Computed values

Cs2Hg3Ge2S8 (P-1, No. 2) by DFT (PBEsol) -> unit cell volume 416.3 Å³, number of formula units Z 1
SmYO2Br2 (Imma, No. 74) by rVV10 -> cell volume 499.5 Å³, number of formula units Z 4
Sr5Ca3Mn3Ti5O24 (P1) by r2SCAN+U -> unit cell volume 452.8 Å³, number of atoms in the cell 40
Al2SbAs (P-4m2) by LAK -> conventional cell volume 108.1 Å³, number of formula units Z 1
LaScRh2Te2 (P-4m2, No. 115) by SCAN0 -> conventional cell volume (6 atoms) 135.5 Å³, volume per atom 22.59 Å³
zinc-blende AlP (F-43m) by DFT (PBE) -> unit cell volume 167.1 Å³, number of formula units Z 4, volume per atom 20.88 Å³
Mg3ZnO4 (P-6m2, No. 187) by DFT (LDA) -> cell volume V 87.04 Å³, number of formula units Z 1
Sr2In2Al (C2/m, No. 12) by MACE-MPA-0 (machine-learned potential) -> cell volume 622.3 Å³, number of formula units Z 4, volume per atom 31.11 Å³
BaMg4Ga2Pb (P4/mmm) by hybrid DFT (HSE06) -> volume of the conventional unit cell 210.8 Å³, number of formula units Z 1
Cu2SiO5 (P-1) by DFT (r2SCAN) -> unit cell volume (32 atoms) 368.3 Å³, volume per atom 11.51 Å³
SiO2 (C2/m) by DFT (r2SCAN) -> cell volume V (24 atoms) 347.5 Å³
PbOsPAs (P3m1, No. 156) by DFT (PBE) -> volume of the unit cell (Z = 1) 100.8 Å³
MnReRh4Al6 (I4/mmm, No. 139) by hybrid DFT (HSE06) -> cell volume (24 atoms) 322.5 Å³
TlSiTe3 (P-31m, No. 162) by r2SCAN+rVV10 -> unit cell volume (10 atoms) 315.4 Å³
Hg2GeSe4 (I-42m, No. 121) by hybrid DFT (HSE06) -> volume of the conventional unit cell (Z = 2) 403.9 Å³
RbCd4P2As (R-3m, No. 166) by DFT (r2SCAN) -> cell volume V (hexagonal axes) 625.0 Å³, number of atoms in the cell 24
Fe3V2O8 (Cmc21, No. 36) by r2SCAN+U -> unit cell volume (Z = 4) 564.2 Å³, volume per atom 10.85 Å³
PtNi3Ge2Si2 (Pm, No. 6) by DFT (PBEsol) -> volume of the conventional unit cell 106.2 Å³, number of atoms in the cell 8
GaGeAs (R-3m) by hybrid DFT (HSE06) -> conventional cell volume (hexagonal axes, 18 atoms) 416.8 Å³
NiIn2Te4 (C2, No. 5) by PET-OMat-S (machine-learned potential) -> unit cell volume 462.6 Å³, number of formula units Z 2, volume per atom 33.04 Å³
Gd(NO3)(OH)2 (P21, No. 4) by r2SCAN+D3 -> unit-cell volume (Z = 2) 177.5 Å³
SnPbS2 (P4/mmm, No. 123) by DFT (PBEsol) -> conventional cell volume (4 atoms) 98.94 Å³
Se2MoO9 (P-3m1) by DFT (PBE) -> unit cell volume 152.7 Å³, number of formula units Z 1
6R-CaSi2 (R-3m, No. 166) by DFT (PBEsol) -> unit cell volume (hexagonal axes) 382.7 Å³, number of formula units Z 6